Calculated properties

Compound; Symmetry; Functional; Result
WRu; Pm-3m, No. 221; SCAN; volume of the conventional unit cell (2 atoms) 29.14 Å³
InGaN2; Pmc21; HSE06; "cell volume V 106.2 Å³; number of formula units Z 2"
Ag8Sn; I4/mmm, No. 139; vdW-DF2; cell volume (18 atoms) 380.2 Å³
La2Te2S; R-3m; HSE06+D3; conventional cell volume (hexagonal axes, 15 atoms) 535.2 Å³
TiRh2Sn; I4/mmm, No. 139; PBEsol; "unit cell volume 122.1 Å³; number of atoms in the cell 8"
CsThCuPo3; Pnma; r2SCAN+rVV10; conventional cell volume (Z = 4) 889.0 Å³
Co4Mn3Fe; Im-3m, No. 229; PBEsol; volume of the conventional unit cell (16 atoms) 177.8 Å³
KAs8; P-3m1, No. 164; r2SCAN; "unit cell volume 215.0 Å³; number of atoms in the cell 9"
Tl2Pt3Se4; P2/m, No. 10; r2SCAN+rVV10; volume of the conventional unit cell (18 atoms) 420.5 Å³
Zr4TaB2; Cmc21; r2SCAN; "unit cell volume 2370 Å³; number of atoms in the cell 140"
rhombohedral SbI3; -; r2SCANh; cell volume (hexagonal axes, 24 atoms) 1084 Å³
V2Te3; P-1; r2SCAN; "cell volume V (20 atoms) 505.4 Å³; volume per atom 25.27 Å³"
TiW2; P-3m1; PBE; "unit cell volume 48.38 Å³; number of atoms in the cell 3; volume per atom 16.12 Å³"
Sr3Ni6Sb4As2; Immm, No. 71; r2SCAN; cell volume (Z = 2) 600.0 Å³
Ca2Zn3Sn; Fmmm, No. 69; r2SCAN; "cell volume 1082 Å³; number of formula units Z 8; volume per atom 22.54 Å³"
TiIrGe; P-6m2, No. 187; AM05; "cell volume V 43.99 Å³; number of atoms in the cell 3"